Simulation summary

MgGeBr₄ in R-3m, rhombohedral by HSE => computed energy gap 3.17 eV
Y(CN₂)F in P2₁/m, monoclinic, substitutional O on the F site (O_{F}) by r²SCAN with HSE06 band edges (remark: further charges may be stable) => no-phonon line energy for electron trapping by the defect in charge state 0 3.56 eV, Franck-Condon shift dFC for capture of an electron by a center of charge 0 1.06 eV, mean energy of the phonons coupled to electron capture by a center of charge 0 53 meV, HR factor S, lower limit (e⁻ capture, charge state 0) 20.1, classical barrier for electron capture by multiphonon emission at a center of charge 0 1.47 eV, peak photon energy emitted if electron capture by the 0 charge state is radiative 2.50 eV
La₅Ag₄In in P4/mmm, tetragonal by r²SCAN => number of 5s electrons per indium atom in filled states 1.2, mean energy of the filled indium 5s states measured from the Fermi level -5.33 eV, number of 5p electrons per indium atom in filled states 2.0, mean energy of the filled indium 5p states measured from the Fermi level -1.43 eV
rhombohedral cesium germanium bromide in R3m, rhombohedral, (0001) surface plane by r²SCAN+rVV10 => E_surf 0.21 J m-2
Fe₅Al₃ in Im-3m, cubic by EAM (force field) (remark: without LO-TO splitting) => top zone-centre optical mode 361 cm-1
amorphous B₃₃Fe₆₁Ta₆ alloy by r²SCAN (remark: a learned potential made the glass) => density 8.080 g/cc, formation energy relative to the pure elements -0.055 eV atom⁻¹
CaZnGe in P31m, trigonal, neutral Zn-on-Ge antisite (Zn_{Ge}) (3-fold site), 27-atom simulation cell by r²SCAN => density of states N(E) averaged over approximately EF ± 0.4 eV 0.209 states/eV per atom
AgIn₅S₈ in C2, monoclinic by r²SCAN+rVV10 => electron density-of-states effective mass 0.21 m0, conduction band effective density of states Nc at room temperature 2.3e+18 cm⁻³, energy difference between the first and second conduction bands 1.19 eV, effective hole mass 1.1 m0, hole DOS mass mdh 1.3 m0, Nv at room temperature 3.5e+19 cm⁻³
Hf₃Ti₂Se₈Te₂, substitutional Sb on the Se site (Sb_{Se}) (site 1 of 8) in a sheet, substituted fraction x = 1/16 by r²SCAN+D3(BJ) => computed electronic gap between occupied and empty levels 0.000 eV
BiSb₃S₆ in P2₁/m, monoclinic, electrons in the conduction band by HSE06 + SOC => Seebeck coefficient S at T = 600 K and doping concentration 1e+18 cm⁻³ -515 μV K⁻¹, Seebeck coefficient S at T = 600 K and doping concentration 1e+19 cm⁻³ -319 μV K⁻¹, Seebeck coefficient S at T = 600 K and doping concentration 1e+20 cm⁻³ -140 μV K⁻¹
CaMnHf₂Se₆ in C2/m, monoclinic by r²SCAN => enthalpy of formation -1.53 eV atom⁻¹
Zn₁₆AsSe₁₅ in Cm, monoclinic by r²SCANh => density 5.27 g/cc, energy relative to competing phases 44 meV/atom